Calculated properties

Q: What does r2SCAN meta-GGA give for the strontium palladium oxide SrPdO3 (P63mc)?
A: The unsigned quadrupole coupling constant (QCC) of O is 7.93 MHz and the highest nuclear quadrupole resonance frequency of oxygen is 2.36 MHz.